1. BaMnSn2F8 (P-1): r2SCAN+U+rVV10 largest spin magnetic moment in an atom-centered sphere 4.19 μB
2. monoclinic rubidium ruthenium oxide (Rb4RuO5) (C2), (001) slab: DFT-r2SCAN surface energy 0.33 J/m^2
3. monoclinic scandium tantalum carbide (Sc2Ta2C3) (C2/m): DFT-r2SCAN (remark: metallic, and in good metals electrons carry most of the heat) Pugh's ductility index (B/G) 1.34, longitudinal sound velocity 6.41 km s⁻¹, transverse acoustic velocity 3.92 km s⁻¹, average speed of sound 4.33 km s⁻¹, Debye temperature 541 K, minimum lattice thermal conductivity κ_min 1.4 W m⁻¹ K⁻¹
4. RbNiRhS3 (P21/m): DFT-r2SCAN occupation n_4p per Rb atom 6.0, Rb 4p-band center vs. VBM (occupied states) -11.58 eV, occupation n_3d per Ni atom 8.6, Ni 3d-band center vs. VBM (occupied states) -2.55 eV, occupation n_4d per Rh atom 7.8, Rh 4d-band center vs. VBM (occupied states) -3.04 eV
5. rhombohedral Ba-Y-Rh compound BaY2Rh9 (R-3m): DFT-r2SCAN mean atoms-in-molecules (AIM) charge on Ba 1.16 e, mean atoms-in-molecules (AIM) charge on Y 1.73 e, mean atoms-in-molecules (AIM) charge on Rh -0.51 e
6. F-43m ScPdSb (110) deposited on F-43m InAs (110): r2SCAN+rVV10 work per unit area to separate the interface into two free surfaces 1.75 J/m^2, shortest interatomic distance across the interface 2.58 Å, interface dipole potential step ΔV 0.01 eV
7. trigonal Ga2In4Te3Se3 (P3m1), P = 8 GPa: r2SCAN+D4 calculated energy gap 0.53 eV
8. triclinic lithium tungsten oxide (Li4WO5) (P-1), V_O[0] center, O-rich regime: r2SCAN+U formation energy E_f 5.66 eV
9. monoclinic AlIn3NAs3 (Cm): DFT-PBEsol (remark: without LO-TO splitting) top zone-centre optical mode 465 cm⁻¹
10. monoclinic sodium hexafluorochromate(III) (P21/c): DFT-HSE06 magnitude of the largest Cr magnetic moment within atomic spheres 2.43 μB
11. Rb2Sb2SSe3 (P1): DFT-PBEsol average electronic part of the relative permittivity 5.947, directionally averaged long-wavelength refractive index 2.439
12. cubic Co-Al compound CoAl7 (Fm-3m): DFT-HSE06 (remark: doubtful: a missing or small moment may come from starting with too little spin, or none) lowest optical-branch frequency at the BZ center (negative for an imaginary mode) 77.06 cm⁻¹
13. trigonal lanthanum aluminum iridium oxide (LaAlIrO6) (P-31c): DFT-r2SCAN distance to the convex hull 16 meV per atom, cohesive energy per atom 5.84 eV per atom, D_calc 6.53 g/cm^3, spin-orbit-corrected formation energy per atom -2.325 eV per atom, cohesive energy with SOC 5.76 eV per atom
14. hexagonal yttrium nickel phosphide (YNiP) (P-6m2): DFT-r2SCAN N_4d(E_F) of Y in states/(eV·Y atom) 0.77, N_3d(E_F) of Ni in states/(eV·Ni atom) 0.38, N_3p(E_F) of P in states/(eV·P atom) 0.18
15. orthorhombic Zr-Ni-Sn compound Zr2Ni2Sn (Cmmm), +1.5% (010) biaxial strain: DFT-HSE06 lowest optical-branch frequency at the BZ center (negative for an imaginary mode) 86.34 cm⁻¹
16. monoclinic TlFeP2O8 (C2/m): r2SCAN+U mean atoms-in-molecules (AIM) charge on Tl 1.81 e, mean atoms-in-molecules (AIM) charge on Fe 2.06 e, mean atoms-in-molecules (AIM) charge on P 3.88 e, mean atoms-in-molecules (AIM) charge on O -1.45 e